{"formula": "Sc₂NbCu", "sg": "P4/mmm, #123", "xc": "DFT (r2SCAN)", "per-atom electron population of the occupied Sc(3d) states": 1.9, "occupied Sc 3d band centre relative to E_F [eV]": -1.55, "per-atom electron population of the occupied Nb(4d) states": 4.4, "occupied Nb 4d band centre relative to E_F [eV]": -1.35, "per-atom electron population of the occupied Cu(3d) states": 9.7, "occupied Cu 3d band centre relative to E_F [eV]": -3.37}
{"formula": "Ta₄AuC₃", "sg": "P6₃/mmc, #194", "xc": "PET-OMAD-S (machine-learned potential)", "shear modulus (VRH average) [GPa]": 116.2, "E_VRH [GPa]": 301.4, "elastic stiffness coefficient c11 [GPa]": 408.3, "elastic stiffness coefficient c12 [GPa]": 153.7, "elastic stiffness coefficient c13 [GPa]": 178.4, "elastic stiffness coefficient c33 [GPa]": 391.1}